| compound | symmetry | system | measured | method | result |
|---|---|---|---|---|---|
| Cd3Cs2Te4 | P42/mcm | - | Cd3Cs2Te4 (Ibam): band gap = 2.45 eV (direct) | HSE06 | calculated band-gap energy 2.08 eV |
| L-antimony(III) oxyfluoride | - | F_O | - | r²SCAN+rVV10 with HSE06 band edges | ZPL (h⁺ capture at q = 0) 2.77 eV; structural relaxation energy after a defect of charge 0 captures a hole 1.62 eV; PL band maximum ħω_max for radiative capture of a VBM hole in charge state 0 1.14 eV; emission FWHM at 300 K for hole capture in charge state 0 0.73 eV |
| K3AuSe2 | R-3c | - | - | MS-B86bl | formation energy -1.00 eV per atom |
| ordered BeGeAs1.5P0.5 | C2 | O_P | - | r²SCAN with HSE06 band edges | (1+/0) defect level above the top of the valence band 0.04 eV; (1+/0) defect level below the bottom of the conduction band 1.29 eV; (0/1−) defect level above the top of the valence band 0.66 eV; (0/1−) defect level below the bottom of the conduction band 0.67 eV; (1−/2−) defect level above the top of the valence band 1.09 eV; (1−/2−) defect level below the bottom of the conduction band 0.24 eV |
| Ca2HgNAs | P4/mmm | - | - | PBEsol | formation energy -0.67 eV per atom |
| heideite (FeS4Ti2) | - | - | - | r²SCAN + spin-orbit coupling | MCA constant 0.56 MJ/m³; magnetocrystalline anisotropy energy 0.41 meV per magnetic atom; magnetocrystalline anisotropy field μ₀H_A 6.7 T; dimensionless magnetic hardness (κ) 3.97; upper bound on (BH)_max 9 kJ/m³; spin magnetization μ₀M 0.21 T |
| InTe2 | Cmcm | - | - | r²SCAN+rVV10 | bulk resistivity times mean free path along the axis where the product is largest 90.5 ×10⁻¹⁶ Ω m² |
| SrBi2HfO6 | R3 | - | - | PBEsol | Hill-averaged shear modulus GH 18.23 GPa; aggregate Young's modulus Y (VRH) 51.27 GPa; elastic constant C11 149.0 GPa; elastic constant C12 124.2 GPa; elastic constant C13 56.35 GPa |